| compound | symmetry | functional | remark | result | measured |
|---|---|---|---|---|---|
| PaBr2Cl | Imm2 | r²SCAN+rVV10 | - | energy above the convex hull 47 meV/atom; E_coh 4.56 eV per atom; ρ_calc 5.89 g cm⁻³; E_form (SOC) -1.751 eV per atom | - |
| C8H3Cl2FN2 | P21/c | r²SCAN+rVV10 | - | energy above the convex hull 247 meV/atom; E_coh 5.26 eV per atom; ρ_calc 1.88 g cm⁻³ | - |
| Tm3SmNa4Te8 | R-3m | r²SCAN+rVV10 | 4f levels left out | energy above the convex hull 3 meV/atom; ρ_calc 5.98 g cm⁻³; E_form (SOC) -1.536 eV per atom | - |
| Ca3PN | Pm-3m | r2SCAN | - | energy above the convex hull 28 meV/atom; E_coh 4.10 eV per atom; ρ_calc 2.64 g cm⁻³ | - |
| RbAg3Cd(CN)6 | P312 | r2SCAN | - | energy above the convex hull 313 meV/atom; E_coh 4.78 eV per atom; ρ_calc 3.14 g cm⁻³ | - |
| UTl2I4F2 | C2/m | r²SCAN+U | - | energy above the convex hull 62 meV/atom; ρ_calc 6.10 g cm⁻³ | - |
| MoAt3 | P63/mcm | r²SCAN+rVV10 | - | energy above the convex hull 33 meV/atom; ρ_calc 7.79 g cm⁻³; E_form (SOC) -0.007 eV per atom | - |
| BiZnSr2N | P21/m | r²SCAN+rVV10 | - | energy above the convex hull 0.0 meV/atom; E_coh 3.44 eV per atom; ρ_calc 6.05 g cm⁻³; E_form (SOC) -0.841 eV per atom | - |
| PaI3Cl | C2/m | r²SCAN+rVV10 | - | energy above the convex hull 62 meV/atom; E_coh 3.86 eV per atom; ρ_calc 5.06 g cm⁻³; E_form (SOC) -1.342 eV per atom | - |
| SrPbSn2Cl8 | P-1 | r²SCAN+rVV10 | - | energy above the convex hull 66 meV/atom; E_coh 3.52 eV per atom; ρ_calc 3.71 g cm⁻³; E_form (SOC) -1.615 eV per atom | - |
| Ba8P5At | I-4 | r²SCAN+rVV10 | - | energy above the convex hull 0.0 meV/atom; ρ_calc 5.02 g cm⁻³; E_form (SOC) -1.354 eV per atom | - |
| Pb2RaAs2 | R-3m | r²SCAN+rVV10 | - | energy above the convex hull 0.0 meV/atom; E_coh 3.43 eV per atom; ρ_calc 8.04 g cm⁻³; E_form (SOC) -0.595 eV per atom | - |
| Sr6Mg7H26 | C2/m | r2SCAN | - | energy above the convex hull 3 meV/atom; E_coh 2.61 eV per atom; ρ_calc 2.60 g cm⁻³ | - |
| CrMnTl2S4 | Fddd | r²SCAN+rVV10 | - | energy above the convex hull 118 meV/atom; E_coh 3.71 eV per atom; ρ_calc 5.39 g cm⁻³; E_form (SOC) -0.641 eV per atom | - |
| TlGe2VBr8 | P-3 | r²SCAN+U+rVV10 | - | energy above the convex hull 61 meV/atom; ρ_calc 4.90 g cm⁻³; E_form (SOC) -0.746 eV per atom | - |
| NaAg2LaCl6 | R-3 | r²SCAN+rVV10 | - | energy above the convex hull 73 meV/atom; E_coh 3.73 eV per atom; ρ_calc 3.73 g cm⁻³ | - |
| Si2O5H2 | C2 | r²SCAN+rVV10 | - | energy above the convex hull 33 meV/atom; E_coh 5.53 eV per atom; ρ_calc 2.10 g cm⁻³ | Si2O5H2 (monoclinic, P2/c): density 2060 kg/m³ |
| SnRh2K2O6 | C2/m | r2SCAN | - | energy above the convex hull 0.0 meV/atom; E_coh 4.47 eV per atom; ρ_calc 5.35 g cm⁻³; E_form (SOC) -1.478 eV per atom | - |
| CaBaF4 | I41/amd | r2SCAN | - | energy above the convex hull 55 meV/atom; E_coh 5.43 eV per atom; ρ_calc 4.26 g cm⁻³ | - |
| Cu(OH)F (copper(II) hydroxyfluoride) | P21/c | r²SCAN+U+rVV10 | - | energy above the convex hull 0.0 meV/atom; ρ_calc 4.30 g cm⁻³ | - |
| RbLiMgB4H16 | Aea2 | r2SCAN | - | energy above the convex hull 0.0 meV/atom; E_coh 3.22 eV per atom; ρ_calc 1.24 g cm⁻³ | - |
| C7H3FIN | P-1 | r²SCAN+rVV10 | - | energy above the convex hull 396 meV/atom; E_coh 5.24 eV per atom; ρ_calc 2.24 g cm⁻³; E_form (SOC) 0.002 eV per atom | - |
| Cs2Ag(CO3)2 | C2/m | r2SCAN | - | energy above the convex hull 0.0 meV/atom; E_coh 4.81 eV per atom; ρ_calc 4.10 g cm⁻³ | - |
| ScSr2O3Br | P4/nmm | r²SCAN+rVV10 | - | energy above the convex hull 0.0 meV/atom; E_coh 5.87 eV per atom; ρ_calc 4.73 g cm⁻³ | - |
| La6MgSn2S14 | P3 | r2SCAN | - | energy above the convex hull 0.0 meV/atom; E_coh 5.12 eV per atom; ρ_calc 4.55 g cm⁻³; E_form (SOC) -1.938 eV per atom | - |
| NpAg2Cs2Te4 | C2/m | r²SCAN+rVV10 | - | energy above the convex hull 0.0 meV/atom; E_coh 3.50 eV per atom; ρ_calc 6.48 g cm⁻³; E_form (SOC) -0.958 eV per atom | - |
| Hg3MgSe4 | P-43m | r²SCAN+rVV10 | - | energy above the convex hull 37 meV/atom; E_coh 2.38 eV per atom; ρ_calc 6.93 g cm⁻³; E_form (SOC) -0.531 eV per atom | - |